Computed values

Calculations on orthorhombic Cs<sub>2</sub>FeSe<sub>2</sub> (Ibam) with PBEsol+DMFT yield a largest local d moment surviving at long times in the paramagnet of 3.790 μB and a largest instantaneous d-shell magnetic moment of 3.822 μB. Calculations on tetragonal TiMoPt<sub>4</sub>Ag<sub>2</sub> (P-4m2) with PBEsol+DMFT yield a largest local d moment surviving at long times in the paramagnet of 2.367 μB and a largest instantaneous d-shell magnetic moment of 2.848 μB. With PBEsol+DMFT, we obtain for tetragonal MnRu (P4/mmm) a largest local d moment surviving at long times in the paramagnet of 1.388 μB, a largest instantaneous d-shell magnetic moment of 2.471 μB and a mass enhancement factor of 2.533. Calculations on NbAl5 (Cm) with PBEsol+DMFT yield a largest local d moment surviving at long times in the paramagnet of 0.000 μB, a largest instantaneous d-shell magnetic moment of 1.736 μB and a mass enhancement factor of 1.043. Calculations on TiPt2S3Se3 (P3m1) (-1.5% biaxial strain in the (0001) plane) with PBEsol+DMFT yield a largest local d moment surviving at long times in the paramagnet of 0.000 μB and a largest instantaneous d-shell magnetic moment of 1.454 μB. Calculations on NiAs-type TiS (-2.4% biaxial strain in the (10-10) plane) with PBEsol+DMFT yield a largest local d moment surviving at long times in the paramagnet of 0.216 μB, a largest instantaneous d-shell magnetic moment of 1.622 μB and a mass enhancement factor of 1.283. Calculations on cubic TiAl<sub>3</sub> with PBEsol+DMFT yield a largest local d moment surviving at long times in the paramagnet of 0.157 μB, a largest instantaneous d-shell magnetic moment of 1.656 μB and a mass enhancement factor of 1.130. Calculations on a neutral Mn antisite on the Ge site in tetragonal Mn<sub>2</sub>NiGe (P4/mmm) (32-atom cell) with PBEsol+DMFT yield a largest local d moment surviving at long times in the paramagnet of 3.541 μB and a largest instantaneous d-shell magnetic moment of 3.708 μB. Calculations on tetragonal CrPt<sub>2</sub>Zn (P4/mmm) with PBEsol+DMFT yield a largest local d moment surviving at long times in the paramagnet of 3.685 μB and a largest instantaneous d-shell magnetic moment of 3.887 μB. Calculations on hexagonal WCo<sub>3</sub> (P-6m2) with PBEsol+DMFT yield a largest local d moment surviving at long times in the paramagnet of 0.803 μB, a largest instantaneous d-shell magnetic moment of 1.623 μB and a mass enhancement factor of 1.977. With PBEsol+DMFT, we obtain for NbW3 (Immm) (at 8 GPa) a largest local d moment surviving at long times in the paramagnet of 0.048 μB, a largest instantaneous d-shell magnetic moment of 1.697 μB and a mass enhancement factor of 1.017. Calculations on hexagonal Nb<sub>2</sub>CN (P6<sub>3</sub>/mmc) with PBEsol+DMFT yield a largest local d moment surviving at long times in the paramagnet of 0.041 μB and a largest instantaneous d-shell magnetic moment of 1.641 μB. Calculations on an Ir atom occupying a Rh lattice site in cubic CaAgRhH<sub>6</sub> (F-43m) (1 in 4) with PBEsol+DMFT yield a largest local d moment surviving at long times in the paramagnet of 0.000 μB and a largest instantaneous d-shell magnetic moment of 1.063 μB. With PBEsol+DMFT, we obtain for trigonal Ti<sub>2</sub>CoPd<sub>2</sub>Si<sub>4</sub> (P-3m1) a largest local d moment surviving at long times in the paramagnet of 0.193 μB, a largest instantaneous d-shell magnetic moment of 1.628 μB and a mass enhancement factor of 1.150. Calculations on lithium niobite (LiNbO<sub>2</sub>) (-2% biaxial strain in the (10-10) plane) with PBEsol+DMFT yield a largest local d moment surviving at long times in the paramagnet of 0.000 μB and a largest instantaneous d-shell magnetic moment of 1.510 μB. With PBEsol+DMFT, we obtain for the (001) surface of MnSb2 (Pa-3) (9.7 Å film) a largest local d moment surviving at long times in the paramagnet of 2.835 μB and a largest instantaneous d-shell magnetic moment of 3.131 μB. Calculations on cubic AlRu<sub>7</sub> (Fm-3m) with PBEsol+DMFT yield a largest local d moment surviving at long times in the paramagnet of 0.173 μB, a largest instantaneous d-shell magnetic moment of 1.597 μB and a mass enhancement factor of 1.237. Calculations on orthorhombic Ti<sub>2</sub>VO<sub>6</sub> (Pnnm) with PBEsol+DMFT yield a largest local d moment surviving at long times in the paramagnet of 0.960 μB and a largest instantaneous d-shell magnetic moment of 1.549 μB. With PBEsol+DMFT, we obtain for HfZrTiS2Se4 (Cm) a largest local d moment surviving at long times in the paramagnet of 0.051 μB and a largest instantaneous d-shell magnetic moment of 1.448 μB. Calculations on TiP4 (Cmmm) with PBEsol+DMFT yield a largest local d moment surviving at long times in the paramagnet of 0.197 μB, a largest instantaneous d-shell magnetic moment of 1.624 μB and a mass enhancement factor of 1.148. Calculations on tetragonal RuIrCuAl(110) (P4mm) (4.0 Å film) with PBEsol+DMFT yield a largest local d moment surviving at long times in the paramagnet of 0.281 μB, a largest instantaneous d-shell magnetic moment of 1.546 μB and a mass enhancement factor of 1.140. With PBEsol+DMFT, we obtain for hexagonal Cr<sub>2</sub>GeN (P6<sub>3</sub>/mmc) a largest local d moment surviving at long times in the paramagnet of 2.056 μB and a largest instantaneous d-shell magnetic moment of 2.747 μB. With PBEsol+DMFT, we obtain for monoclinic Co<sub>2</sub>Ag<sub>2</sub>Ir<sub>3</sub> (Cm) a largest local d moment surviving at long times in the paramagnet of 0.975 μB, a largest instantaneous d-shell magnetic moment of 1.679 μB and a mass enhancement factor of 1.821. With PBEsol+DMFT, we obtain for orthorhombic WMoRuCo (Pmm2) a largest local d moment surviving at long times in the paramagnet of 0.246 μB, a largest instantaneous d-shell magnetic moment of 1.772 μB and a mass enhancement factor of 1.226. With PBEsol+DMFT, we obtain for monoclinic Ti<sub>2</sub>NbMoSe<sub>8</sub> (Cm) (+0.5% biaxial strain in the (100) plane) a largest local d moment surviving at long times in the paramagnet of 0.429 μB, a largest instantaneous d-shell magnetic moment of 1.840 μB and a mass enhancement factor of 1.243.